Formula, Space group, Method, Cell volume [Å³], Number of atoms in the cell
LiSbTe2, #99, B3LYP, 127.6, 4